Calculated properties

LaInPO (space group R-3m) by r2SCAN → energy above the convex hull 0.0 meV/atom, E_coh per atom 5.19 eV/atom, density 5.66 g/cm^3
Zn2CoF6 (space group R3) by r2SCAN+U → energy above the convex hull 72 meV/atom, density 4.53 g/cm^3
DyTbTl2Se4 (space group P2/m) by r2SCAN+rVV10 (remark: 4f levels left out) → energy above the convex hull 0.0 meV/atom, density 7.62 g/cm^3, formation energy E_f calculated with spin–orbit coupling (SOC) -1.574 eV/atom
Ir4Ba2Si5 (space group Cmcm) by r2SCAN → energy above the convex hull 42 meV/atom, E_coh per atom 5.92 eV/atom, density 9.40 g/cm^3, formation energy E_f calculated with spin–orbit coupling (SOC) -0.818 eV/atom
TbK3Si2O7 (space group P63/mcm) by r2SCAN (remark: 4f levels left out) → energy above the convex hull 0.0 meV/atom, density 3.63 g/cm^3
K2CdGeTe4 (space group I-42m) by r2SCAN+rVV10 → energy above the convex hull 0.0 meV/atom, E_coh per atom 2.88 eV/atom, density 4.91 g/cm^3, formation energy E_f calculated with spin–orbit coupling (SOC) -0.723 eV/atom
NiTeSe2 (space group P21) by r2SCAN+rVV10 → energy above the convex hull 113 meV/atom, E_coh per atom 3.35 eV/atom, density 6.15 g/cm^3, formation energy E_f calculated with spin–orbit coupling (SOC) -0.142 eV/atom
Cr4AlLiTe8 (space group F-43m) by r2SCAN+rVV10 → energy above the convex hull 12 meV/atom, E_coh per atom 3.43 eV/atom, density 5.64 g/cm^3, formation energy E_f calculated with spin–orbit coupling (SOC) -0.541 eV/atom
DyP5 (space group P21/m) by r2SCAN (remark: 4f levels left out) → energy above the convex hull 0.0 meV/atom, density 4.32 g/cm^3
Nb4GaTe8 (space group R3m) by r2SCAN+rVV10 → energy above the convex hull 12 meV/atom, E_coh per atom 4.40 eV/atom, density 6.92 g/cm^3, formation energy E_f calculated with spin–orbit coupling (SOC) -0.533 eV/atom
CuMgNa2H5 (space group Cmc21) by r2SCAN → energy above the convex hull 34 meV/atom, E_coh per atom 2.37 eV/atom, density 2.25 g/cm^3
CuSmS2 (space group P21/c) by r2SCAN (remark: 4f levels left out) → energy above the convex hull 0.0 meV/atom, density 5.97 g/cm^3